First-principles data

TASK run on Mg2Pd2Pt4B (space group I4/mmm, no. 139) finished: density of states N(E) averaged over approximately E_F ± 0.4 eV = 0.445 states/eV per atom
HSE06 hybrid DFT run on Pt2Sn (space group I4/mmm), Ni substituting for Pt, 1 in 16 finished: density of states N(E) averaged over approximately E_F ± 0.4 eV = 0.300 states/eV per atom
HSE12 run on CaCu4Si3 (space group P4/mmm, no. 123), Sb_Si defect (5-fold site), on 1 of 12 sublattice sites finished: density of states N(E) averaged over approximately E_F ± 0.4 eV = 0.248 states/eV per atom
HSEsol run on TaS2 (space group Fmm2, no. 42), initial structure Fmm2 finished: density of states N(E) averaged over approximately E_F ± 0.4 eV = 0.529 states/eV per atom
MS0 run on Sr3Cu3Zn8 (space group Immm, no. 71), Al_Zn defect (4-fold site), doped with 12.5% aluminum finished: density of states N(E) averaged over approximately E_F ± 0.4 eV = 0.402 states/eV per atom
DFT (PBEsol) run on TaNbMo10 (space group C2/m, no. 12) finished: density of states N(E) averaged over approximately E_F ± 0.4 eV = 0.542 states/eV per atom, polycrystalline shear modulus in the Voigt-Reuss-Hill approximation = 117.3 GPa, VRH-averaged elastic modulus E = 306.9 GPa, largest normal-mode wavenumber at the simulation cell's Brillouin-zone center = 273.6 cm-1, mixing energy relative to NbMo5 and TaMo5 in the Cmmm structure = 0.022 meV/atom, ν (Hill average) = 0.308
r2SCAN meta-GGA run on Ta4AlGe (space group I422, no. 97) finished: density of states N(E) averaged over approximately E_F ± 0.4 eV = 0.568 states/eV per atom
r2SCAN+SOC run on Nb2W2CN2 (space group C2, no. 5), Imm2-type ordering finished: density of states N(E) averaged over approximately E_F ± 0.4 eV = 0.357 states/eV per atom